DFT results

Task: estimate the DFT-r2SCAN result for LaCuOTe in P4/nmm, tetragonal.
Answer: conduction-band effective mass parallel to the ab plane 0.35 m_0 and electron effective mass along c 1.9 m_0

Task: estimate the r2SCAN+U result for BaLa₅Cr₅TiO₁₈ in P3, trigonal.
Answer: conduction-band effective mass parallel to the ab plane 3.1 m_0

Q: What does DFT-r2SCAN give for lanthanum gadolinium nitride (La₅GdN₆) in P1, triclinic?
A: The effective mass m_n* for electrons 18° away from [1−10] is 0.46 m_0, the electron effective mass along [011] is 1.1 m_0 and the effective mass m_n* for electrons 18° away from [11−1] is 4.0 m_0.

Q: What does DFT-r2SCAN give for holmium bismuth cadmium oxide (HoBiCd₂O₆) in R3, rhombohedral?
A: The conduction-band effective mass parallel to the ab plane is 0.28 m_0 and the electron effective mass along c is 0.30 m_0.